DFT results

Within DFT-r2SCAN, Zn2SrK2H8 (space group R-3m) is found to have an electron band mass of 0.83 m₀.
Within r2SCAN+rVV10, Si64C17N11O8 glass (2.235 g/cm3) (remark: a learned potential made the glass; this method failed its lab check; its conductivities tend to be low) is found to have an Allen–Feldman thermal conductivity κAF at T = 100 K of 0.355 W m-1 K-1, an Allen–Feldman thermal conductivity κAF at T = 150 K of 0.505 W m-1 K-1, an Allen–Feldman thermal conductivity κAF at T = 200 K of 0.599 W m-1 K-1, an Allen–Feldman thermal conductivity κAF at T = 250 K of 0.658 W m-1 K-1, an Allen–Feldman thermal conductivity κAF at T = 400 K of 0.744 W m-1 K-1 and an Allen–Feldman thermal conductivity κAF at T = 500 K of 0.769 W m-1 K-1.
CuBiAgF6 (space group C2/c) was studied in r2SCAN+U, where its formation enthalpy equals -1.97 eV/atom.
Within DFT-r2SCAN, Au3La2Ge (space group Fmmm) is found to have a formation enthalpy of -0.91 eV/atom.
The (101) surface of NiCu4Al5 (space group P4/mmm) (11.6 Å film) was studied in DFT-HSE06, where its work function Φ equals 4.43 eV.
Ba2Rh12Sb7 (space group P-6) was studied in DFT-r2SCAN, where its net magnetization equals 0.00 Bohr magnetons per atom.
Within DFT-HSE06, Mn3HgS2Te2 (space group Cm) (fixed HgZn3S2Te2 cell) is found to have a largest on-site spin moment of 4.519 μB.
K3ScP2O8 (space group P-3) was studied in DFT-HSE06, where its high-frequency dielectric constant ε∞ equals 2.64, its refractive index equals 1.62, its birefringence magnitude equals 0.042, its below-gap reflectance equals 0.057 and its electronic polarizability equals 16.5 Å³ per formula unit.
Tl3CoCl5 (space group I4/mcm) was studied in r2SCAN+U+rVV10, where its size of the spin moment per cobalt atom with spin-orbit interaction included equals 2.57 μB.
Within DFT-r2SCAN, SnNbTi (space group P63/mmc) is found to have an optical dielectric constant (real part, 633 nm) of 0.23 and an imaginary part of the relative permittivity at 633 nm of 23.
Within r2SCAN+rVV10, AlSe (space group C2/m) (at 300 K) is found to have a lattice thermal conductivity along the a axis of 2.2 W m-1 K-1, a lattice thermal conductivity along the b axis of 15 W m-1 K-1 and a lattice thermal conductivity along the c axis of 2.9 W m-1 K-1.
Within DFT-r2SCAN, Sn-119 Mossbauer data on Sn3NbHf4 (space group I4/mcm) is found to have a site-averaged isomer shift δIS (CaSnO3 or SnO2 reference) of 1.56 mm/s.